DFT results

DFT-r2SCAN run on Y2RuAuAl4 (space group Amm2) finished: Ru quadrupolar asymmetry parameter η_Q = 0.37
DFT-r2SCAN run on WSiC₂ (space group P6₃mc, #186) finished: calculated smallest valence-to-conduction band separation at the same k-point = 0.61 eV
DFT-r2SCAN run on T′-phase Pr₂CuO₄, at 300 K finished: upper cut-off frequency enclosing 50% of the integrated spectral thermal conductivity κ(ω) = 86 cm^-1, upper cut-off frequency enclosing 90% of the integrated spectral thermal conductivity κ(ω) = 394 cm^-1
DFT (LDA) run on Mo₂As₂P (space group Cm, #8) (remark: doubtful: it includes the strain energy of another functional's geometry) finished: heat of formation = -0.3 eV/atom
DFT-r2SCAN run on Ti2FeB2 (space group Cmmm) finished: compression modulus = 181 GPa
r²SCAN with HSE06 band edges run on Sr2Bi2O7 (space group Imma), interstitial Bi (remark: further charges may be stable) finished: zero-phonon energy for electron capture at a centre of charge +5 = 0.84 eV, reorganization energy for electron capture by the q = +5 defect = 0.29 eV, avg. phonon energy (e⁻ capture at q = +5) = 57 meV, lower limit of the Huang-Rhys parameter for electron capture at q = +5 = 5.1, classical ΔE_b for nonradiative electron capture at charge +5 = 0.26 eV, PL peak position for radiative electron capture by the +5 charge state = 0.55 eV
r²SCAN shifted to the HSE06 gap run on Ba2NpVO6 (space group Fm-3m) finished: static index of refraction (electronic only) = 2.44, high-frequency dielectric constant = 5.95, direct absorption edge (α = 1 μm⁻¹) = 2.02 eV, calculated absorption onset relative to the band gap = 0.22 eV, direct absorption edge (α = 10 μm⁻¹) = 2.09 eV
DFT-PBEsol run on NaGaAsH (space group P3m1, #156) finished: lowest zone-center optical phonon frequency (negative if imaginary) = 107.0 cm^-1
HSE06+SOC run on ordered Ga₀.₅Al₁.₅O₃ (space group P-1, #2), holes finished: peak thermoelectric power factor per relaxation time at 300 K = 11 ×10¹⁰ W/(m K² s), peak thermoelectric power factor per relaxation time at 600 K = 24 ×10¹⁰ W/(m K² s), peak thermoelectric power factor per relaxation time at 900 K = 29 ×10¹⁰ W/(m K² s)
DFT-r2SCAN run on Ba₈Rh₃Au₂ (space group C2/m, #12) finished: average Bader charge of Ba = 0.98 e, average Bader charge of Rh = -1.71 e, average Bader charge of Au = -1.32 e
DFT-r2SCAN run on LaSc₂Ir₂ (space group I4/mmm, #139) finished: Ir 5d electron count per atom (filled states) = 8.1, band center ε_5d − E_F of occupied Ir states = -2.69 eV
DFT (LDA) run on CaI₂ (space group P-3m1, #164) finished: volume per atom = 37 Å3/atom
r²SCAN with HSE06 band edges run on fergusonite YNbO4 (space group C2/c), Fe on Nb's site finished: transition level ε(+/0) measured from the VBM = 1.22 eV, transition level ε(+/0) measured down from the CBM = 4.02 eV, transition level ε(0/−) measured from the VBM = 2.05 eV, transition level ε(0/−) measured down from the CBM = 3.19 eV, transition level ε(−/2−) measured from the VBM = 2.10 eV, transition level ε(−/2−) measured down from the CBM = 3.14 eV
r²SCAN+rVV10 run on RbHTe (space group Amm2, #38) finished: principal component of the electric field gradient at the hydrogen site = 3.04 ×10²¹ V/m², H quadrupolar asymmetry parameter η_Q = 0.01, magnitude of e²qQ/h at the H site = 0.210 MHz, max. NQR freq. (H) = 0.158 MHz, principal component of the electric field gradient at the tellurium site = 86.8 ×10²¹ V/m², Te quadrupolar asymmetry parameter η_Q = 0.00
DFT-r2SCAN run on ScRh₂B₃ (space group Cmcm, #63) finished: optical absorption per unit volume of a small spherical particle in water between 400 and 700 nm = 13 μm²/μm³, optical absorption per unit volume of a small spherical particle in water between 700 and 1350 nm = 4.9 μm²/μm³
DFT-PBEsol run on NbMoN₂ (space group Pmma, #51), v_N (q = 0) center (next to 2 Mo and 4 Nb), 32-atom cell, from the pure elements finished: ΔE_f = 2.9 eV